Simulation summary

Rb3Cu2HgF9 (P-3m1) by DFT (r2SCAN) -> magnitude of m_s(Cu) with SOC 0.76 μB, net spin magnetic moment including spin–orbit interaction 1.99 μB per formula unit